First-principles data

According to r2SCAN+rVV10, FrPdTe (C2/m) has a states at Fermi level with spin-orbit coupling of 0.31 per eV per atom.